Computed values

When Ti3MoSi4 (Cmc21) is calculated with MACE-MPA-0 (machine-learned potential), the unit-cell volume (Z = 4) is 463.6 Å³.
We ran PBEsol on NaNbO$_{3}$ (sodium niobate) (R3m, no. 160) and found that its unit-cell volume (hexagonal axes, Z = 3) is 185.4 Å³.
We ran r2SCAN on CaAs2O6 (P-31m) and found that its unit cell volume is 103.4 Å³, its number of atoms in the cell is 9 and its volume per atom is 11.49 Å³.
We ran r2SCAN on KLiGeCl6 (F-43m) and found that its cell volume V is 895.7 Å³ and its number of formula units Z is 4.
We ran r2SCAN+rVV10 on CsMgPdF$_{5}$ (Imma, no. 74) and found that its unit-cell volume is 501.8 Å³ and its number of formula units Z is 4.
When KLiTe (P63/mmc) is calculated with r2SCAN+rVV10, the cell volume V is 183.1 Å³ and the number of atoms in the cell is 6.
We ran PET-OMat-S (machine-learned potential) on hexagonal close-packed magnesium and found that its unit-cell volume (2 atoms) is 45.35 Å³.
When MnNi$_{3}$ (Pmmm, no. 47) is calculated with r2SCAN, the cell volume is 45.12 Å³, the number of atoms in the cell is 4 and the volume per atom is 11.28 Å³.